Formula; Symmetry; Theory; Remark; Result
Sn4VS6Se4; P3m1; BEEF-vdW; -; "volume of the unit cell 388.6 Å³; number of atoms in the cell 15"
In3NP2; P3m1; DFT-PBEsol; -; "volume of the unit cell 131.4 Å³; number of formula units Z 1"
Zn4Sr3BaO8; Pm; DFT-PBEsol; -; "volume of the unit cell 223.4 Å³; number of formula units Z 1; volume per atom 13.96 Å³"
MoMn2; P6_3/mmc; DFT-PBEsol; -; "volume of the unit cell (12 atoms) 143.5 Å³; volume per atom 11.96 Å³"
CrB-type niobium monoboride; -; revPBE; -; "volume of the unit cell 92.72 Å³; number of formula units Z 4"
Lu2Ca3C7; I4/mmm; DFT-r2SCAN; -; "volume of the unit cell 354.0 Å³; number of atoms in the cell 24"
Sr9Tl5LiO12; P31m; r²SCAN+rVV10; -; "volume of the unit cell 503.3 Å³; number of atoms in the cell 27"
TiGe; F-43m; DFT-r2SCAN; -; "volume of the unit cell 196.9 Å³; number of atoms in the cell 8; volume per atom 24.61 Å³"
ZnSr2S2F2; P-4m2; DFT-PBEsol; -; volume of the unit cell (7 atoms) 129.9 Å³
TiZrB2; Amm2; DFT-r2SCAN; -; "volume of the unit cell 97.04 Å³; number of formula units Z 2"
Zr5Ge3; P63/mcm; r²SCAN+rVV10; -; "volume of the unit cell (Z = 2) 315.2 Å³; volume per atom 19.70 Å³"
MnCuTlBr6; P312; r²SCAN+U+rVV10; -; volume of the unit cell (Z = 1) 243.9 Å³
LaKSiSe4; P2_1; r²SCAN+rVV10; -; volume of the unit cell (Z = 2) 402.2 Å³
Ta5Ag3; C2/m; DFT-PBEsol; -; "volume of the unit cell (16 atoms) 276.9 Å³; volume per atom 17.30 Å³"
Sn6NiLa2; Amm2; DFT-r2SCAN; -; volume of the unit cell (Z = 2) 480.4 Å³
Bi-IV; Cmce; r²SCAN+rVV10; -; volume of the unit cell (16 atoms) 507.0 Å³
W2NbTaC2; Pm; PET-OMat-S (machine-learned potential); -; "volume of the unit cell 80.05 Å³; number of formula units Z 1; volume per atom 13.34 Å³"
Zn7MgS5Se3; P3m1; SevenNet-0 (machine-learned potential); -; "volume of the unit cell 349.5 Å³; number of formula units Z 1"
NaCuO; P4/mmm; WC; -; volume of the unit cell (Z = 1) 41.66 Å³
dialuminum triselenide; Pnma; r²SCAN+rVV10; -; volume of the unit cell (20 atoms) 516.4 Å³
Ir2WTa; Pmma; DFT-r2SCAN; -; "volume of the unit cell 123.0 Å³; number of formula units Z 2"
Co2La2B3C; P1; DFT-r2SCAN; -; "volume of the unit cell 117.2 Å³; number of formula units Z 1"
CuRh2Hf; P4/mmm; DFT (LDA); -; "volume of the unit cell 55.89 Å³; number of atoms in the cell 4"
IrCu3; Pm-3m; SevenNet-0 (machine-learned potential); -; "volume of the unit cell 50.23 Å³; number of formula units Z 1"
iron(III) selenite; P6_3/m; PET-OMATPES (a learned potential that was trained on r²SCAN), at its own relaxed structure and not DFT's; -; "volume of the unit cell 395.1 Å³; number of atoms in the cell 28; volume per atom 14.11 Å³"
B2 CoAl; Pm-3m; DFT-PBEsol; doubtful; "volume of the unit cell (Z = 1) 22.49 Å³; volume per atom 11.24 Å³"
RuGa2; Fddd; revPBE; -; "volume of the unit cell (Z = 8) 352.1 Å³; volume per atom 14.67 Å³"
alpha-VO(SO4); P4/n; r²SCAN+rVV10; -; volume of the unit cell (14 atoms) 149.7 Å³
cotunnite-type manganous fluoride; -; MACE-MPA-0 (machine-learned potential); not the ground state; "volume of the unit cell 142.9 Å³; number of formula units Z 4; volume per atom 11.91 Å³"
Ga2InSc3N6; C2; DFT-PBEsol; -; volume of the unit cell (24 atoms) 261.1 Å³
LiRhGeO4; Imma; DFT-r2SCAN; -; "volume of the unit cell 290.6 Å³; number of atoms in the cell 28"
Rh5Ti3; Pbam; DFT-r2SCAN; -; volume of the unit cell (16 atoms) 230.3 Å³